Calculated properties

VO3H3 in P-1, triclinic was studied in r2SCAN+U, where its magnetic moment per atom equals 0.29 μB per atom.
F on O's site in Ca2Ta2O7 in C2/m (site 8j at 0.23 0.16 0.21) was studied in r2SCAN with HSE06 band edges, where its E_ZPL (hole capture, initial charge 0) equals 4.99 eV, its lattice relaxation energy for hole capture by the 0 charge state equals 1.15 eV, its mean phonon energy of the q → q + 1 hole-capture transition with q = 0 equals 81 meV, its Huang–Rhys factor S (lower bound, hole capture, q = 0) equals 14.2, its crossing-point barrier for nonradiative multiphonon hole capture by the center in charge state 0 equals 3.21 eV and its emission peak energy for radiative hole capture in charge state 0 equals 3.84 eV.
SrRb2Cl4 in Pbam, orthorhombic was studied in DFT-r2SCAN, where its bulk modulus B0 equals 17 GPa.
Y2CoNi2 in Immm was studied in DFT-r2SCAN, where its number of 4d electrons per yttrium atom in filled states equals 2.2, its Y 4d-band center vs. EF (occupied states) equals -2.26 eV, its number of 3d electrons per cobalt atom in filled states equals 7.7, its Co 3d-band center vs. EF (occupied states) equals -2.70 eV, its number of 3d electrons per nickel atom in filled states equals 8.8 and its Ni 3d-band center vs. EF (occupied states) equals -2.22 eV.
Within DFT-r2SCAN, silver substituting for nickel (Ag_{Ni}) (4-fold site) in Ni3RuY2Si4 in P-4m2, tetragonal (site fraction 1/12) is found to have a cell length a of 3.965 Å, a unit-cell edge length c of 9.666 Å, an average distance from the dopant site to its 4 nearest neighbors of 2.512 Å and a lattice volume change on a per-atom basis of 1.138 %.
Ti6CN in P-31c, trigonal was studied in DFT-r2SCAN, where its superconducting energy gap equals 1.6 meV, its superconducting gap spread equals 18 %, its London penetration depth λL equals 150 nm, its coherence length in the superconducting state equals 9.8 nm, its phonon-enhanced Sommerfeld coefficient equals 30 mJ/(K² mol of formula units) and its total density of states at EF (spin up + spin down) equals 0.86 per eV per atom.
Within r2SCAN + SOC, conduction electrons in BiZnBa2Sb in Cmc21, orthorhombic (remark: The undoped crystal's own electrons and holes change the coefficient by 10 μV/K or more up to 10¹⁹ per cm³ at 600 K and up to 10¹⁹ at 900 K, and the second set's often at heavier doping and lower temperature too. Those values hang on the gap, and on giving electrons and holes the same relaxation time. r2SCAN usually makes a gap too narrow. HSE06 gives these bands a gap of 0.25 eV) is found to have a Seebeck coefficient at 300 K and a carrier concentration of 1e+18 cm⁻³ of -208 uV/K, a Seebeck coefficient at 300 K and a carrier concentration of 1e+19 cm⁻³ of -91 uV/K and a Seebeck coefficient at 300 K and a carrier concentration of 1e+20 cm⁻³ of -67 uV/K.
Within r2SCAN+rVV10, Hf2Te(001) (C2/m) deposited on WSi2(001) (I4/mmm) is found to have a work of separation of 1.70 J/m², a shortest nearest-neighbour distance across the interface of 2.58 Å and a contact potential difference (CPD) of -1.14 eV.
Within DFT-r2SCAN, Ba2Cu2ZrS5 in C2/m is found to have a hole effective mass along b of 0.44 m_e, a mh* at 13° from [10−1] of 1.2 m_e and a mh* at 12° from [101] of 1.6 m_e.
NiMnZr in Amm2, orthorhombic was studied in DFT-r2SCAN, where its formation energy per atom equals -0.30 eV/atom.
Within r2SCAN+U, Ca3Ge3V2O12 in P-1, triclinic is found to have an atomic volume of 11.7 Å^3/atom.
R-3m TlBiS2(01-12) on Pnma CuSbS2(001) was studied in r2SCAN+rVV10, where its work of separation equals 0.413 J/m², its shortest nearest-neighbour distance across the interface equals 2.29 Å and its interfacial dipole energy equals -0.310 eV.
AmKSe4 in P4/nbm, tetragonal (temp. 300 K) was studied in r2SCAN+rVV10, where its median speed of the phonons responsible for heat conduction along the easiest heat-flow direction equals 1.4 km/s and its median lifetime of the phonons responsible for heat conduction along the easiest heat-flow direction equals 9.7 ps.
Within HSE06 + SOC, holes in Cr2BaK2O8 in R-3m, rhombohedral is found to have a Seebeck coefficient at 900 K and a carrier concentration of 1e+18 cm⁻³ of 831 uV/K, a Seebeck coefficient at 900 K and a carrier concentration of 1e+19 cm⁻³ of 632 uV/K, a Seebeck coefficient at 900 K and a carrier concentration of 1e+20 cm⁻³ of 435 uV/K and a Seebeck coefficient at 900 K and a carrier concentration of 1e+21 cm⁻³ of 243 uV/K.
Within DFT-r2SCAN, hole self-trapping in Al3GaN4 in Pm, monoclinic (remark: no self-trapped carrier was found) is found to have an energy gain upon self-trapping of 0.00 eV.
Within DFT-r2SCAN, CdMgSeTe in R3m, rhombohedral is found to have an atomic volume of 30.8 Å^3/atom.